{"compound": "LaBe2H7", "space_group": "C2/m", "method": "r2SCAN", "V/N [Å^3/atom]": 8.7}
{"compound": "ordered Ba0.5Ca0.5F4", "space_group": "P2/m", "method": "r2SCAN+rVV10", "V/N [Å^3/atom]": 16.8}